First-principles data

1. In₂SnTeO₈ (Cmmm), T/K = 600: r2SCAN size of cubic forces relative to harmonic forces in per cent for classical thermal motion 19, percentage of the inverse lifetime of heat-carrying phonons due to four-phonon collisions 13, wave-like tunneling share of κL in percent 5